1. C12H10CuN12 [P-1]: PBE0-1/3 total spin moment 1.00 μB/formula unit
2. Li2B2O3F2 [R32]: r2SCAN total spin moment 0.00 μB/formula unit
3. GeAs4Se4 [P-3m1]: r2SCAN+D4 total spin moment 0.00 μB/formula unit
4. lanthanum scandium oxide (LaScO3) [Imma]: r2SCAN total spin moment 0.00 μB/formula unit